First-principles data

formula	symmetry	theory	average nearest-neighbor distance around Ge (CN = 14) [Å]
Cr2SnGe3	Amm2	r²SCAN	2.882